Compound; Space group; Method; Result
KNaCu2Se2; P-3m1; PET-OMat-S (machine-learned potential); "volume of the conventional unit cell 135.6 Å³; number of formula units Z 1"
Be2PdBr6; Pmna; optB86b-vdW; volume of the conventional unit cell (Z = 2) 469.3 Å³
W2Mo3S10; Cm; SevenNet-0+D3(BJ) (machine-learned potential); "volume of the conventional unit cell 517.4 Å³; number of formula units Z 2"
PdPt3Ge4; Pm; PBEsol; volume of the conventional unit cell (Z = 1) 128.7 Å³
IrSi3; P63mc; PBEsol; "volume of the conventional unit cell 122.7 Å³; number of atoms in the cell 8"
gold(I) chloride; Cmcm; rev-vdW-DF2; volume of the conventional unit cell (8 atoms) 199.7 Å³
Y4AlN3; P63/mmc; r2SCAN; volume of the conventional unit cell (Z = 2) 279.5 Å³
Ba2SrIn; P4mm; HSEsol+SOC; "volume of the conventional unit cell (Z = 1) 191.2 Å³; volume per atom 47.79 Å³"
TaNb3N4O4; Cm; PBEsol; "volume of the conventional unit cell 320.9 Å³; number of formula units Z 2; volume per atom 13.37 Å³"
CrFe12Si3; Pm-3m; PBE; volume of the conventional unit cell (Z = 1) 177.0 Å³
La3AlO6; Cmc21; r2SCAN; "volume of the conventional unit cell 622.0 Å³; number of formula units Z 4"
Ti2FeRuCo2Al2; P-4m2; SevenNet-l3i5 (machine-learned potential); "volume of the conventional unit cell 103.0 Å³; number of formula units Z 1"
Au2ZnGa3; Pn-3m; MACE-MPA-0 (machine-learned potential); "volume of the conventional unit cell 235.1 Å³; number of formula units Z 2"
willemite-II silicon nitride; -; PBE; "volume of the conventional unit cell 273.2 Å³; number of formula units Z 4"
LiAgO2; C2/c; HSEsol+SOC; "volume of the conventional unit cell 182.4 Å³; number of atoms in the cell 16"
Sr3PN; Cm; r2SCAN; volume of the conventional unit cell (Z = 6) 827.9 Å³